| crystal | space group | method | average distance from P to its 3 nearest neighbors [angstrom] |
|---|---|---|---|
| B4P3N | Imm2, orthorhombic | r2SCAN+rVV10 | 1.853 |